DFT results

compound & space group & functional & calculated minimum direct band gap [eV] \\
\hline
K3GdP2 & Ibam & r2SCAN+rVV10 & 1.45 \\